| Crystal | Symmetry | Theory | Result |
|---|---|---|---|
| Cu2PSe3 | Imm2 | DFT-r2SCAN | Bader volume averaged over Cu sites 15.1 Å³; Bader volume averaged over P sites 17.3 Å³; Bader volume averaged over Se sites 25.3 Å³ |
| cesium thallium indium iodide (Cs2TlIn3I6) | C2/m, No. 12 | r2SCAN+rVV10 | Bader volume averaged over Cs sites 38.9 Å³; Bader volume averaged over Tl sites 34.9 Å³; Bader volume averaged over In sites 33.4 Å³; Bader volume averaged over I sites 52.8 Å³ |
| Ba8As5Te | I-4, No. 82 | r2SCAN+rVV10 | Bader volume averaged over Ba sites 29.2 Å³; Bader volume averaged over As sites 43.8 Å³; Bader volume averaged over Te sites 48.3 Å³ |
| Ca3Cu4Ga4 | I-43m | DFT-r2SCAN | Bader volume averaged over Ca sites 14.8 Å³; Bader volume averaged over Cu sites 16.8 Å³; Bader volume averaged over Ga sites 24.3 Å³ |
| Sr3Pd8In intermetallic | R3m, No. 160 | DFT-r2SCAN | Bader volume averaged over Sr sites 17.3 Å³; Bader volume averaged over Pd sites 20.1 Å³; Bader volume averaged over In sites 21.3 Å³ |
| Ca2Rh3Al9 | Cmcm | DFT-r2SCAN | Bader volume averaged over Ca sites 13.1 Å³; Bader volume averaged over Rh sites 35.0 Å³; Bader volume averaged over Al sites 11.6 Å³ |
| cesium rubidium calcium phosphide (CsRbCa2P2) | P4mm, No. 99 | r2SCAN+rVV10 | Bader volume averaged over Cs sites 41.4 Å³; Bader volume averaged over Rb sites 32.1 Å³; Bader volume averaged over Ca sites 15.3 Å³; Bader volume averaged over P sites 47.8 Å³ |
| thallium chromium oxide (Tl2Cr3O12) | Pbcn, No. 60 | DFT-r2SCAN | Bader volume averaged over Tl sites 15.3 Å³; Bader volume averaged over Cr sites 7.4 Å³; Bader volume averaged over O sites 16.3 Å³ |
| calcium nickel neptunium oxide (CaNiNpO6) | C2/c, No. 15 | r2SCAN+U | Bader volume averaged over Ca sites 12.2 Å³; Bader volume averaged over Ni sites 7.7 Å³; Bader volume averaged over Np sites 13.2 Å³; Bader volume averaged over O sites 14.2 Å³ |
| strontium niobium oxide (Sr14Nb6O29) | P1, No. 1 | DFT-r2SCAN | Bader volume averaged over Sr sites 17.2 Å³; Bader volume averaged over Nb sites 9.9 Å³; Bader volume averaged over O sites 16.1 Å³ |
| rubidium cadmium indium chloride (RbCdIn2Cl5) | I4/mcm, No. 140 | r2SCAN+rVV10 | Bader volume averaged over Rb sites 26.4 Å³; Bader volume averaged over Cd sites 18.7 Å³; Bader volume averaged over In sites 27.4 Å³; Bader volume averaged over Cl sites 30.4 Å³ |
| C11H19NO | P-1, No. 2 | r2SCAN+rVV10 | Bader volume averaged over C sites 8.6 Å³; Bader volume averaged over H sites 6.8 Å³; Bader volume averaged over O sites 17.5 Å³; Bader volume averaged over N sites 13.7 Å³ |
| barium copper cobalt chloride (BaCuCo2Cl8) | P-1, No. 2 | r2SCAN+U+rVV10 | Bader volume averaged over Ba sites 27.9 Å³; Bader volume averaged over Cu sites 10.4 Å³; Bader volume averaged over Co sites 12.5 Å³; Bader volume averaged over Cl sites 27.2 Å³ |
| thallium gallium chloride (TlGaCl4) | P2_1/m, No. 11 | r2SCAN+rVV10 | Bader volume averaged over Tl sites 31.1 Å³; Bader volume averaged over Ga sites 10.9 Å³; Bader volume averaged over Cl sites 32.8 Å³ |
| cesium cobalt sulfide (Cs2CoS2) | Ibam, No. 72 | r2SCAN+rVV10 | Bader volume averaged over Cs sites 37.5 Å³; Bader volume averaged over Co sites 12.5 Å³; Bader volume averaged over S sites 32.9 Å³ |
| La6As3Te2Se | C2/m, No. 12 | r2SCAN+rVV10 | Bader volume averaged over La sites 23.7 Å³; Bader volume averaged over As sites 35.5 Å³; Bader volume averaged over Te sites 41.6 Å³; Bader volume averaged over Se sites 35.8 Å³ |